Calculated properties

monoclinic MnAg2Au8 (C2/m, monoclinic) / r2SCAN meta-GGA / mean Bader basin volume (Mn): 11.0 Å³ / mean Bader basin volume (Ag): 15.5 Å³ / mean Bader basin volume (Au): 18.5 Å³
WAl2 (Cmcm) / r2SCAN meta-GGA / unscreened plasma energy of free electrons: 2.30 eV / least unscreened plasma energy over polarisations: 1.86 eV / lowest plasmon: 19.77 eV / sunlight absorbed by an opaque piece: 53 % / daylight through a 10 nm film: 24 % / width of hyperbolic range: 0.00 eV
trigonal ordered LaPtSb0.5P0.5 (P3m1, trigonal) / r2SCAN meta-GGA / wavelength (dip in reflectance): 490 nm / reflectance (dip in reflectance): 38 %
cobalt (0001) [P6_3/mmc]/zirconium trisulfide (001) [P2_1/m] interface / r2SCAN+rVV10 (remark: this method failed a lab check: work of separation) / work of separation: 1.57 J/m²
orthorhombic SrAg2SnS4 (I222, orthorhombic) / r2SCAN meta-GGA / nearest neighbours (Sn–S): 2.40 Å / nearest neighbours (Ag–S): 2.48 Å / nearest neighbours (Sr–S): 3.20 Å
cubic TiFeIrGa (F-43m, cubic) / r2SCAN meta-GGA / rms displacement along one axis at 0 K (Ti): 0.038 Å / rms displacement along one axis at 0 K (Fe): 0.038 Å / rms displacement along one axis at 0 K (Ir): 0.026 Å / rms displacement along one axis at 0 K (Ga): 0.037 Å
tetragonal MnNi12Cu3 (P4/mmm, tetragonal) / r2SCAN meta-GGA / site moments (Mn): 3.50 μB
tetragonal Hf2Zr2CN3 (P4/mmm, tetragonal) / SevenNet-0 (machine-learned potential) / lowest optical phonon at the zone centre (negative if imaginary): 101.5 cm⁻¹
Co3(AsO4)2 (R-3m) / r2SCAN+U / largest atomic moment: 2.63 μB / magnetisation: 0.00 T / lead of parallel spins over the best other order: -8 meV per magnetic atom
monoclinic GeSi2Se6 (C2/c, monoclinic) / r2SCAN+rVV10 / hole mass (at 9° from the normal to the bc plane): 0.67 m_e / hole mass (along b): 0.94 m_e / hole mass (at 9° from c): 3.9 m_e
NiCu2In4 (R-3m), +3% biaxial strain in the (0001) plane / HSE06 hybrid DFT / lowest optical phonon at the zone centre (negative if imaginary): 61.97 cm⁻¹
triclinic HgFeF6 (P-1, triclinic) / r2SCAN+U / Neel temperature: 14 K / mean field temperature: 19 K / Curie Weiss temperature: 14 K / magnon bandwidth: 3.7 meV / fastest magnon speed: 0.65 km/s / slowest magnon speed: 0.22 km/s
triclinic Ni5O4(AsO4)2 (P-1, triclinic) / r2SCAN meta-GGA (remark: the magnetic order is undecided) / largest atomic moment: 1.35 μB / magnetisation: 0.06 T / size of the spin polarisation at Fermi level: 28 % / lead of parallel spins over the best other order: -13 meV per magnetic atom
tetragonal Au4Si (I-42m, tetragonal), -4.5% [110] uniaxial strain / HSE06 hybrid DFT / density of states within about 0.2 eV of the Fermi level: 0.098 states/eV per atom / uniaxial stress, positive in tension: -2.428 GPa
monoclinic AgZnPdF6 (C2/c, monoclinic) / r2SCAN meta-GGA / hole mass (at 17° from [101]): 1.9 m_e / hole mass (at 16° from [10−1]): 5.9 m_e / hole mass (along b): 16 m_e
trigonal Sr3BiFe2O9 (P-3m1, trigonal) / r2SCAN+U / plasma frequency: 1.60 eV / rms Fermi velocity: 4.33 ×10⁵ m/s / resistivity times mean free path: 83.9 ×10⁻¹⁶ Ω m² / lowest plasma frequency: 0.19 eV / highest plasma frequency: 1.96 eV / resistivity times mean free path along best axis: 56.2 ×10⁻¹⁶ Ω m²
orthorhombic Sc3Ir7B2 (Cmmm, orthorhombic) / r2SCAN meta-GGA / electrons per atom (filled shells, Sc 3d): 1.8 / band centre from the Fermi level (filled shells, Sc 3d): -2.78 eV / electrons per atom (filled shells, Ir 5d): 8.0 / band centre from the Fermi level (filled shells, Ir 5d): -3.26 eV / electrons per atom (filled shells, B 2p): 2.7 / band centre from the Fermi level (filled shells, B 2p): -5.68 eV
rhombohedral ZnSn(SO4)3 (R3c, rhombohedral) / r2SCAN meta-GGA / hole mass (in the ab plane): 6.2 m_e / hole mass (along c): 13 m_e
rhombohedral EuAg4Sb2 (R-3m, rhombohedral) / r2SCAN meta-GGA / energy of formation: -0.37 eV/atom
monoclinic ordered CuInSe1.5S0.5 (C2, monoclinic), thulium at the indium position, Δμ at the growth limit of lowest defect ΔH_f / r2SCAN with HSE06 band edges / formation energy with Fermi level in mid gap: 1.23 eV
trigonal NaLaEuH6 (P3, trigonal) / r2SCAN meta-GGA / energy above hull: 9 meV/atom / cohesive energy: 2.95 eV/atom / density: 4.42 g/cm³
amorphous Ta44Ti30Si21La5 oxide / r2SCAN+rVV10 (remark: a learned potential made the glass) / density: 5.578 g/cm³ / Young's modulus: 89.812 GPa / mean coordination of the cations: 5.337 / mean bond length: 1.931 Å / formation energy: -3.118 eV/atom
lead sulfide (100) [Fm-3m]/zinc sulfide (110) [F-43m] interface / r2SCAN+rVV10 / work of separation: 0.360 J/m² / shortest distance across: 2.35 Å / interface dipole: -0.802 eV
rhombohedral CmZn3As3 (R-3, rhombohedral) / r2SCAN meta-GGA / mean Bader basin volume (Cm): 20.6 Å³ / mean Bader basin volume (Zn): 14.9 Å³ / mean Bader basin volume (As): 28.8 Å³